DFT results

Compound  Space group  System  Functional  Remark  Result
Ca2InRuO6  P2_1/c, No. 14  600 K  r2SCAN  -  lattice thermal conductivity κL in the a direction 2.6 W/m·K; lattice contribution to the b-axis thermal conductivity 2.6 W/m·K; lattice part of the thermal conductivity along c 2.6 W/m·K
Na2CeCdO4  P2/m, No. 10  300 K  r2SCAN  -  lattice thermal conductivity κL 3.3 W/m·K; monoisotopic lattice thermal conductivity 3.3 W/m·K; lattice thermal conductivity at a crystallite size of 100 nm 2.5 W/m·K; lattice contribution to the thermal diffusivity 1.3 mm²/s; isochoric volumetric heat capacity 2.62 MJ/(m³ K); heat-capacity-weighted anharmonic phonon linewidth as a percentage of frequency 5.0
Rb2TeSe4  C2/m, No. 12  300 K  r2SCAN+rVV10  -  lattice thermal conductivity κL 0.98 W/m·K; monoisotopic lattice thermal conductivity 0.99 W/m·K; lattice thermal conductivity at a crystallite size of 100 nm 0.84 W/m·K; lattice contribution to the thermal diffusivity 0.77 mm²/s; isochoric volumetric heat capacity 1.27 MJ/(m³ K); heat-capacity-weighted anharmonic phonon linewidth as a percentage of frequency 3.5
MgBeSe2  I-42d, No. 122  300 K  r2SCAN  -  lattice thermal conductivity κL in the a direction 20 W/m·K; lattice contribution to the b-axis thermal conductivity 20 W/m·K; lattice part of the thermal conductivity along c 17 W/m·K
PtSnS4  C2/m, No. 12  600 K  r2SCAN+rVV10  -  lattice thermal conductivity κL in the a direction 1.8 W/m·K; lattice contribution to the b-axis thermal conductivity 21 W/m·K; lattice part of the thermal conductivity along c 17 W/m·K
MgNiFe4O8  C2/m, No. 12  300 K  r2SCAN+U  -  lattice thermal conductivity κL in the a direction 25 W/m·K; lattice contribution to the b-axis thermal conductivity 26 W/m·K; lattice part of the thermal conductivity along c 24 W/m·K
Zr2TiPd4Sb4  I-42m  at 300 K  r2SCAN  -  lattice thermal conductivity κL 8.3 W/m·K; monoisotopic lattice thermal conductivity 8.4 W/m·K; lattice thermal conductivity at a crystallite size of 100 nm 4.1 W/m·K; lattice contribution to the thermal diffusivity 4.7 mm²/s; isochoric volumetric heat capacity 1.77 MJ/(m³ K); heat-capacity-weighted anharmonic phonon linewidth as a percentage of frequency 0.52
SnB4O7  Pmn2_1, No. 31  300 K  r2SCAN  -  lattice thermal conductivity κL in the a direction 4.2 W/m·K; lattice contribution to the b-axis thermal conductivity 8.3 W/m·K; lattice part of the thermal conductivity along c 7.8 W/m·K
BaCuSi2P3  P2_1/m, No. 11  300 K  r2SCAN  -  lattice thermal conductivity κL in the a direction 1.8 W/m·K; lattice contribution to the b-axis thermal conductivity 2.1 W/m·K; lattice part of the thermal conductivity along c 1.3 W/m·K
NASICON-type Li3Fe2(PO4)3  -  300 K  r2SCAN+U  -  lattice thermal conductivity κL 2.9 W/m·K; monoisotopic lattice thermal conductivity 2.9 W/m·K; lattice thermal conductivity at a crystallite size of 100 nm 2.3 W/m·K; lattice contribution to the thermal diffusivity 1.2 mm²/s; isochoric volumetric heat capacity 2.43 MJ/(m³ K); heat-capacity-weighted anharmonic phonon linewidth as a percentage of frequency 3.0
SmOF  R-3m, No. 166  600 K  r2SCAN  -  lattice thermal conductivity κL 3.7 W/m·K; monoisotopic lattice thermal conductivity 3.8 W/m·K; lattice thermal conductivity at a crystallite size of 100 nm 2.9 W/m·K; lattice contribution to the thermal diffusivity 1.3 mm²/s; isochoric volumetric heat capacity 2.79 MJ/(m³ K); heat-capacity-weighted anharmonic phonon linewidth as a percentage of frequency 5.1
CuIn5Se8  P-42m  at 600 K  r2SCAN+rVV10  -  lattice thermal conductivity κL 1.5 W/m·K; monoisotopic lattice thermal conductivity 1.5 W/m·K; lattice thermal conductivity at a crystallite size of 100 nm 1.1 W/m·K; lattice contribution to the thermal diffusivity 0.99 mm²/s; isochoric volumetric heat capacity 1.49 MJ/(m³ K); heat-capacity-weighted anharmonic phonon linewidth as a percentage of frequency 3.8
Zn2GaCr3Te8  R-3m, No. 166  600 K  r2SCAN+rVV10  -  lattice thermal conductivity κL in the a direction 2.7 W/m·K; lattice contribution to the b-axis thermal conductivity 2.7 W/m·K; lattice part of the thermal conductivity along c 2.4 W/m·K
TiVF6  R-3  at 600 K  r2SCAN+U  -  lattice thermal conductivity κL 3.2 W/m·K; monoisotopic lattice thermal conductivity 3.2 W/m·K; lattice thermal conductivity at a crystallite size of 100 nm 3.0 W/m·K; lattice contribution to the thermal diffusivity 1.1 mm²/s; isochoric volumetric heat capacity 2.84 MJ/(m³ K); heat-capacity-weighted anharmonic phonon linewidth as a percentage of frequency 5.2
Ag2CoCr2S6  C2/m, No. 12  600 K  r2SCAN  metallic, and in good metals electrons carry most of the heat; the lattice part leaves out scattering by electrons, so may be too high  lattice thermal conductivity κL in the a direction 2.9 W/m·K; lattice contribution to the b-axis thermal conductivity 3.0 W/m·K; lattice part of the thermal conductivity along c 3.0 W/m·K
BaCaMgAs2  Cmc2_1, No. 36  300 K  r2SCAN+rVV10  -  lattice thermal conductivity κL 2.3 W/m·K; monoisotopic lattice thermal conductivity 2.3 W/m·K; lattice thermal conductivity at a crystallite size of 100 nm 1.6 W/m·K; lattice contribution to the thermal diffusivity 1.6 mm²/s; isochoric volumetric heat capacity 1.41 MJ/(m³ K); heat-capacity-weighted anharmonic phonon linewidth as a percentage of frequency 1.5
SnSb4Te7  P-3m1, No. 164  300 K  r2SCAN+rVV10  -  lattice thermal conductivity κL in the a direction 1.6 W/m·K; lattice contribution to the b-axis thermal conductivity 1.6 W/m·K
Zn5Al2S8  I-4m2, No. 119  300 K  r2SCAN  -  lattice thermal conductivity κL in the a direction 11 W/m·K; lattice contribution to the b-axis thermal conductivity 11 W/m·K; lattice part of the thermal conductivity along c 12 W/m·K
CuCdAlTe3  Cm, No. 8  300 K  r2SCAN+rVV10  -  lattice thermal conductivity κL in the a direction 5.0 W/m·K; lattice contribution to the b-axis thermal conductivity 6.3 W/m·K; lattice part of the thermal conductivity along c 5.3 W/m·K
CaNi(CO3)2  R-3  at 300 K  r2SCAN+U  -  lattice thermal conductivity κL 6.9 W/m·K; monoisotopic lattice thermal conductivity 6.9 W/m·K; lattice thermal conductivity at a crystallite size of 100 nm 5.0 W/m·K; lattice contribution to the thermal diffusivity 2.8 mm²/s; isochoric volumetric heat capacity 2.45 MJ/(m³ K); heat-capacity-weighted anharmonic phonon linewidth as a percentage of frequency 1.7
SrHo2S4  Pnma, No. 62  300 K  r2SCAN  -  lattice thermal conductivity κL 2.5 W/m·K; monoisotopic lattice thermal conductivity 2.5 W/m·K; lattice thermal conductivity at a crystallite size of 100 nm 1.7 W/m·K; lattice contribution to the thermal diffusivity 1.6 mm²/s; isochoric volumetric heat capacity 1.59 MJ/(m³ K); heat-capacity-weighted anharmonic phonon linewidth as a percentage of frequency 2.1
MgTeO4  P2/c, No. 13  300 K  r2SCAN  -  lattice thermal conductivity κL 13 W/m·K; monoisotopic lattice thermal conductivity 13 W/m·K; lattice thermal conductivity at a crystallite size of 100 nm 7.6 W/m·K; lattice contribution to the thermal diffusivity 4.7 mm²/s; isochoric volumetric heat capacity 2.68 MJ/(m³ K); heat-capacity-weighted anharmonic phonon linewidth as a percentage of frequency 1.0
BaCa(HPO4)2  P2_1/c, No. 14  300 K  r2SCAN  -  lattice thermal conductivity κL in the a direction 1.0 W/m·K; lattice contribution to the b-axis thermal conductivity 1.6 W/m·K; lattice part of the thermal conductivity along c 1.2 W/m·K
BaCo2(AsO4)2  R-3, No. 148  600 K  r2SCAN+U  -  lattice thermal conductivity κL in the a direction 1.9 W/m·K; lattice contribution to the b-axis thermal conductivity 1.9 W/m·K; lattice part of the thermal conductivity along c 1.1 W/m·K
CaCuMg14O16  Pmmm  at 600 K  r2SCAN  -  lattice thermal conductivity κL 9.0 W/m·K; monoisotopic lattice thermal conductivity 9.0 W/m·K; lattice thermal conductivity at a crystallite size of 100 nm 5.4 W/m·K; lattice contribution to the thermal diffusivity 2.2 mm²/s; isochoric volumetric heat capacity 3.99 MJ/(m³ K); heat-capacity-weighted anharmonic phonon linewidth as a percentage of frequency 3.3
BaVO3Cl  Pnma  at 300 K  r2SCAN  -  lattice thermal conductivity κL 2.4 W/m·K; monoisotopic lattice thermal conductivity 2.4 W/m·K; lattice thermal conductivity at a crystallite size of 100 nm 2.1 W/m·K; lattice contribution to the thermal diffusivity 1.2 mm²/s; isochoric volumetric heat capacity 1.93 MJ/(m³ K); heat-capacity-weighted anharmonic phonon linewidth as a percentage of frequency 2.7
BaFe4O7  P63/m  at 600 K  r2SCAN+U  -  lattice thermal conductivity κL 2.3 W/m·K; monoisotopic lattice thermal conductivity 2.3 W/m·K; lattice thermal conductivity at a crystallite size of 100 nm 1.9 W/m·K; lattice contribution to the thermal diffusivity 0.78 mm²/s; isochoric volumetric heat capacity 2.91 MJ/(m³ K); heat-capacity-weighted anharmonic phonon linewidth as a percentage of frequency 5.7
Cu2MgO3  Pmmn, No. 59  300 K  r2SCAN  -  lattice thermal conductivity κL in the a direction 22 W/m·K; lattice contribution to the b-axis thermal conductivity 18 W/m·K; lattice part of the thermal conductivity along c 13 W/m·K
CaV2O6  C2/m, No. 12  300 K  r2SCAN  -  lattice thermal conductivity κL in the a direction 2.5 W/m·K; lattice contribution to the b-axis thermal conductivity 6.6 W/m·K; lattice part of the thermal conductivity along c 3.3 W/m·K
D03 Ta3W  -  600 K  r2SCAN  metallic, and in good metals electrons carry most of the heat; by r2SCAN, their part is 71 W/(m K) at 300 K; the lattice part leaves out scattering by electrons, so may be too high  lattice thermal conductivity κL 28 W/m·K; monoisotopic lattice thermal conductivity 28 W/m·K; lattice thermal conductivity at a crystallite size of 100 nm 19 W/m·K; lattice contribution to the thermal diffusivity 12 mm²/s; isochoric volumetric heat capacity 2.36 MJ/(m³ K); heat-capacity-weighted anharmonic phonon linewidth as a percentage of frequency 0.36
PtGeSe4  C2/m  at 300 K  r2SCAN+rVV10  -  lattice thermal conductivity κL 15 W/m·K; monoisotopic lattice thermal conductivity 15 W/m·K; lattice thermal conductivity at a crystallite size of 100 nm 8.3 W/m·K; lattice contribution to the thermal diffusivity 8.4 mm²/s; isochoric volumetric heat capacity 1.76 MJ/(m³ K); heat-capacity-weighted anharmonic phonon linewidth as a percentage of frequency 0.64
Ba2Sn  Pnma  at 300 K  r2SCAN  -  lattice thermal conductivity κL 0.79 W/m·K; monoisotopic lattice thermal conductivity 0.79 W/m·K; lattice thermal conductivity at a crystallite size of 100 nm 0.65 W/m·K; lattice contribution to the thermal diffusivity 0.86 mm²/s; isochoric volumetric heat capacity 0.92 MJ/(m³ K); heat-capacity-weighted anharmonic phonon linewidth as a percentage of frequency 2.9